{"formula": "NaLaSn2Se4", "sg": "P2/m", "case": "119Sn Mössbauer spectrum", "xc": "r2SCAN+rVV10", "site-averaged isomer shift δIS (CaSnO3 or SnO2 reference) [mm/s]": 3.98}
{"formula": "La2NiSn3", "sg": "Cm", "case": "119Sn Mössbauer spectrum", "xc": "DFT-r2SCAN", "site-averaged isomer shift δIS (CaSnO3 or SnO2 reference) [mm/s]": 2.02}
{"formula": "CuSn2SeS3", "sg": "R-3m", "case": "119Sn Mössbauer spectrum", "xc": "DFT-r2SCAN", "site-averaged isomer shift δIS (CaSnO3 or SnO2 reference) [mm/s]": 2.13}
{"formula": "Sn2IrY3", "sg": "Pnma, #62", "case": "119Sn nuclear gamma resonance (NGR) spectrum", "xc": "DFT-r2SCAN", "site-averaged isomer shift δIS (CaSnO3 or SnO2 reference) [mm/s]": 1.75}
{"formula": "Sn6Au2AgPd", "sg": "P21/c, #14", "case": "119Sn nuclear gamma resonance (NGR) spectrum", "xc": "DFT-r2SCAN", "site-averaged isomer shift δIS (CaSnO3 or SnO2 reference) [mm/s]": 2.44}